Computed values

According to DFT-r2SCAN, LuFrF4 in C2/c has a closest Lu–F contact distance of 2.05 angstrom and a closest Fr–F contact distance of 3.00 angstrom. According to r²SCAN+rVV10, NaAgTeSe3 in P21/m has a closest Ag–Se contact distance of 2.65 angstrom, a closest Te–Se contact distance of 2.69 angstrom and a closest Na–Se contact distance of 2.87 angstrom. At the r²SCAN+U level, Mn3CaRb4F12 in Im-3m shows a closest Mn–F contact distance of 2.08 angstrom, a closest Ca–F contact distance of 2.21 angstrom and a closest Rb–F contact distance of 3.04 angstrom. According to DFT-r2SCAN, AlSc3C4 in Immm has a closest C–C contact distance of 1.45 angstrom, a closest Al–C contact distance of 2.14 angstrom and a closest Sc–C contact distance of 2.33 angstrom. At the r²SCAN+rVV10 level, BiAu in P63/mmc shows a closest Au–Au contact distance of 2.78 angstrom and a closest Au–Bi contact distance of 2.99 angstrom. According to r²SCAN+rVV10, TlNa2Cl3 in Pmc21 has a closest Na–Cl contact distance of 2.71 angstrom and a closest Tl–Cl contact distance of 3.17 angstrom. According to r²SCAN+rVV10, UBiBa2S6 in C2/m has a closest U–S contact distance of 2.60 angstrom, a closest Bi–S contact distance of 2.74 angstrom and a closest Ba–S contact distance of 3.12 angstrom. According to DFT-r2SCAN, Mg3NiRh2In3 in P-62m has a closest Ni–In contact distance of 2.63 angstrom, a closest Rh–In contact distance of 2.76 angstrom and a closest Mg–Rh contact distance of 2.82 angstrom. At the DFT-r2SCAN level, CoTa4P in I422 shows a closest Co–P contact distance of 2.47 angstrom and a closest Ta–Co contact distance of 2.60 angstrom. According to DFT-r2SCAN, EuScSi2O7 in C2 has a closest Si–O contact distance of 1.62 angstrom, a closest Sc–O contact distance of 2.09 angstrom and a closest Eu–O contact distance of 2.27 angstrom. According to DFT-r2SCAN, NaTlRuF6 in P312 has a closest Ru–F contact distance of 1.93 angstrom, a closest Na–F contact distance of 2.30 angstrom and a closest Tl–F contact distance of 2.77 angstrom. At the r²SCAN+rVV10 level, C16H19NO3S in P1 shows a closest C–H contact distance of 1.08 angstrom, a closest C–O contact distance of 1.23 angstrom, a closest C–N contact distance of 1.35 angstrom, a closest C–C contact distance of 1.38 angstrom and a closest C–S contact distance of 1.75 angstrom. At the DFT-r2SCAN level, In8AuAg3 in Pm-3m shows a closest Ag–In contact distance of 2.86 angstrom and a closest Au–In contact distance of 2.86 angstrom. According to DFT-r2SCAN, Au3LaSr2 in Cmmm has a closest La–Au contact distance of 3.15 angstrom and a closest Sr–Au contact distance of 3.26 angstrom. At the DFT-r2SCAN level, Pd2CoSc4 in R-3m shows a closest Sc–Pd contact distance of 2.74 angstrom and a closest Sc–Co contact distance of 2.76 angstrom. At the r²SCAN+U level, potassium lead hexanitrocuprate(II) in Fmmm shows a closest N–O contact distance of 1.24 angstrom, a closest Cu–N contact distance of 2.04 angstrom, a closest Pb–O contact distance of 2.75 angstrom and a closest K–O contact distance of 3.06 angstrom. According to r²SCAN+U, VBaO3 in Cm has a closest V–O contact distance of 1.81 angstrom and a closest Ba–O contact distance of 2.83 angstrom. At the DFT-r2SCAN level, Al6Mg2CaO12 in P-6 shows a closest Al–O contact distance of 1.86 angstrom, a closest Mg–O contact distance of 2.09 angstrom and a closest Ca–O contact distance of 2.39 angstrom. According to DFT-r2SCAN, La4ON3 in Cmmm has a closest La–N contact distance of 2.61 angstrom and a closest La–O contact distance of 2.64 angstrom. At the DFT-r2SCAN level, Zn4Ag2Ca3 in C2/m shows a closest Zn–Zn contact distance of 2.52 angstrom, a closest Ag–Zn contact distance of 2.63 angstrom and a closest Ca–Zn contact distance of 3.16 angstrom. At the DFT-r2SCAN level, Ga10NiLa3 in Pmmm shows a closest Ga–Ga contact distance of 2.44 angstrom, a closest Ni–Ga contact distance of 2.50 angstrom and a closest La–Ga contact distance of 3.21 angstrom. At the r²SCAN+rVV10 level, C11H11NO5 in P-1 shows a closest H–O contact distance of 0.97 angstrom, a closest C–H contact distance of 1.08 angstrom, a closest C–O contact distance of 1.22 angstrom, a closest O–N contact distance of 1.23 angstrom and a closest C–C contact distance of 1.33 angstrom. At the DFT-r2SCAN level, SnInMg6 in P-6m2 shows a closest Mg–Mg contact distance of 3.14 angstrom, a closest Mg–In contact distance of 3.15 angstrom and a closest Mg–Sn contact distance of 3.15 angstrom. At the r²SCAN+rVV10 level, TiCoK2S4 in Fddd shows a closest Ti–S contact distance of 2.26 angstrom, a closest Co–S contact distance of 2.27 angstrom and a closest K–S contact distance of 3.39 angstrom.